KRuSe2 in R3m
functional: PBEsol+DMFT
electronic heat capacity coefficient γ: 15.560 mJ/(mol K²)

Ti3Fe2Pd in P4/mmm
functional: r2SCAN
energy above hull: 0.0 meV/atom
cohesive energy: 4.92 eV/atom
states at Fermi level: 0.55 per eV per atom
unenhanced Sommerfeld coefficient: 7.68 mJ/(mol K²)
density: 7.06 g/cm³

Mg2FeRh5B2 in P4/mbm
functional: r2SCAN
energy above hull: 0.0 meV/atom
cohesive energy: 5.33 eV/atom
states at Fermi level: 0.25 per eV per atom
unenhanced Sommerfeld coefficient: 6.0 mJ/(mol K²)
density: 8.42 g/cm³

Y2Mg17 in R-3m
functional: r2SCAN
energy above hull: 14 meV/atom
cohesive energy: 1.99 eV/atom
states at Fermi level: 0.39 per eV per atom
unenhanced Sommerfeld coefficient: 17.5 mJ/(mol K²)
density: 2.16 g/cm³

amorphous HfO2-Al2O3-SiO2-ZrO2 (12.4 mol% Al2O3, 9 mol% SiO2 and 9 mol% ZrO2, balance HfO2)
functional: r2SCAN+rVV10
remark: a learned potential made the glass
vibrational entropy at 300 K: 2.20 k_B per atom
zero-point energy: 75.1 meV/atom

Y2NiPt3In2 in P3m1
functional: r2SCAN
energy above hull: 47 meV/atom
cohesive energy: 5.25 eV/atom
states at Fermi level: 0.60 per eV per atom
unenhanced Sommerfeld coefficient: 11.28 mJ/(mol K²)
density: 11.13 g/cm³
formation energy with spin-orbit coupling: -0.889 eV/atom

Ni5Cu in P-6m2, -1.5% biaxial strain in the (0001) plane
functional: PBEsol+DMFT
electronic heat capacity coefficient γ: 126.06 mJ/(mol K²)

Mn2ZrGe2, (100)-oriented slab, film thickness ~8 Å, plane indexed on the ordered lattice, Fe replacing the outermost Mn atoms
functional: PBEsol+DMFT
electronic heat capacity coefficient γ: 57.05 mJ/(mol K²)

CrNi6Zn in P4/mmm
functional: r2SCAN
energy above hull: 2 meV/atom
cohesive energy: 4.17 eV/atom
states at Fermi level: 0.90 per eV per atom
unenhanced Sommerfeld coefficient: 16.88 mJ/(mol K²)
density: 8.91 g/cm³

Zr5TaZn4 in P4/mmm
functional: r2SCAN
energy above hull: 40 meV/atom
cohesive energy: 4.45 eV/atom
states at Fermi level: 0.57 per eV per atom
unenhanced Sommerfeld coefficient: 13.4 mJ/(mol K²)
density: 7.90 g/cm³
formation energy with spin-orbit coupling: -0.220 eV/atom

EuNiGeSi in Cmcm
functional: r2SCAN
energy above hull: 0.0 meV/atom
cohesive energy: 4.56 eV/atom
states at Fermi level: 0.58 per eV per atom
unenhanced Sommerfeld coefficient: 5.48 mJ/(mol K²)
density: 7.26 g/cm³

VTaCB in P-6m2, keeping the VTaCN lattice
functional: PBEsol+DMFT
electronic heat capacity coefficient γ: 3.496 mJ/(mol K²)